At the PET-OMat-S (machine-learned potential) level, stannite-type Cu2CdSnTe4 shows a lowest optical phonon at the zone centre (negative if imaginary) of 39.46 cm⁻¹.
At the PBEsol level, HfPdCu4 (F-43m) shows a lowest optical phonon at the zone centre (negative if imaginary) of 109.2 cm⁻¹, an electron-phonon coupling constant λ of 0.152 and an electrons' mean free path at 300 K of 13.76 nm.
According to PET-MAD-S 1.6 (machine-learned potential), InGa5ScP7 (R3m) has a lowest optical phonon at the zone centre (negative if imaginary) of 19.89 cm⁻¹.
At the PBEsol level, Li2CdGeSe2Te2 (Fmm2) shows a lowest optical phonon at the zone centre (negative if imaginary) of 37.58 cm⁻¹.
According to MACE-MPA-0 (machine-learned potential), IrB4 (R-3m) (remark: doubtful: it relaxed to a cell whose proportions differ from the given one's by over 8%) has a lowest optical phonon at the zone centre (negative if imaginary) of 156.3 cm⁻¹.
According to HSE06+D3(BJ), ZrP2O6F2 (P-3m1) has a lowest optical phonon at the zone centre (negative if imaginary) of 37.95 cm⁻¹.
At the PET-OMat-S (machine-learned potential) level, Ni3PdRu4Bi8 (P-3m1) shows a lowest optical phonon at the zone centre (negative if imaginary) of -25.41 cm⁻¹.
At the PBEsol level, Y3ScC2Te2 (P3m1) shows a lowest optical phonon at the zone centre (negative if imaginary) of 73.20 cm⁻¹, a resistivity from phonons at 300 K (in the basal plane) of 47.94 μΩ cm, a resistivity from phonons at 300 K (along c) of 223.1 μΩ cm, an electron-phonon coupling constant λ of 0.299 and an electrons' mean free path at 300 K of 6.379 nm.